DFT results

Compound; Symmetry; Method; Result
Mn₃₅Sb₂O₄₀; P1̄, #2; r2SCAN+U; "volume of the unit cell 877.0 Å³; number of atoms in the cell 77; volume per atom 11.39 Å³"
cubic VC; -; DFT (r2SCAN); "unit cell volume 71.60 Å³; number of formula units Z 4; volume per atom 8.950 Å³"
Ca2AlSbO6; P21/c; DFT (r2SCAN); volume of the unit cell (20 atoms) 220.4 Å³
Cs₂PdAs₂; Cmcm, #63; HSEsol; volume of the conventional unit cell (20 atoms) 660.4 Å³
Ba2Au5Ga4; Fmmm; DFT (r2SCAN); "unit-cell volume (Z = 4) 1023 Å³; volume per atom 23.26 Å³"
Sr₃In₂As₄; C2/m, #12; DFT (r2SCAN); "unit cell volume 554.7 Å³; number of atoms in the cell 18"
ScTiIr; P6̄2m, #189; DFT (r2SCAN); cell volume V (9 atoms) 162.7 Å³
As₃PTeS₄; P1̄, #2; r2SCAN+rVV10; "unit cell volume 477.9 Å³; number of atoms in the cell 18"
TaNbO5; Pm; DFT (r2SCAN); "unit cell volume 96.85 Å³; number of atoms in the cell 7"
TaSi₂; Fm3̄m, #225; r2SCAN+rVV10; "unit cell volume (Z = 4) 217.2 Å³; volume per atom 18.10 Å³"
Rb3GaF6; P21/c; DFT (r2SCAN); "cell volume V 362.2 Å³; number of atoms in the cell 20"
MgV₈O₉; C2/m, #12; DFT (r2SCAN); "unit cell volume 351.0 Å³; number of atoms in the cell 36"
TiTaSi₄; F222, #22; PET-OMAD-S (machine-learned potential); "unit-cell volume 338.0 Å³; number of atoms in the cell 24"
InAl₂Sb₂As; P3m1, #156; SevenNet-l3i5 (machine-learned potential); conventional cell volume (6 atoms) 180.7 Å³
Ca₃In₂O₆; C2/m, #12; DFT (r2SCAN); "cell volume (Z = 2) 308.4 Å³; volume per atom 14.02 Å³"
Co₂Pt₂NiAl; C2/m, #12; DFT (r2SCAN); "cell volume V 155.8 Å³; number of formula units Z 2; volume per atom 12.98 Å³"
mullite-type Bi₂Fe₄O₉; -; r2SCAN+rVV10; "volume of the conventional unit cell (30 atoms) 399.9 Å³; volume per atom 13.33 Å³"
NaCaIrH₆; F4̄3m, #216; DFT (r2SCAN); unit cell volume (Z = 4) 369.4 Å³
CdSc2S4; Fd-3m; SCAN; unit-cell volume (Z = 8) 1246 Å³
Mg₄Te₃Se; P4̄3m, #215; PET-OMat-S+D3(BJ) (machine-learned potential); "unit cell volume 248.6 Å³; number of formula units Z 1"
BeGa₂S₄; I4̄2m, #121; DFT (r2SCAN); volume of the unit cell (Z = 2) 270.1 Å³
Ba₃Ta₆Si₄O₂₆; P6̄2m, #189; DFT (r2SCAN); "unit-cell volume 546.8 Å³; number of formula units Z 1"
fluorite-type TiH₂; -; DFT (r2SCAN); unit-cell volume (Z = 4) 85.56 Å³
Zr₂N; P4₂/mnm, #136; DFT-PBEsol; "cell volume 94.32 Å³; number of atoms in the cell 6"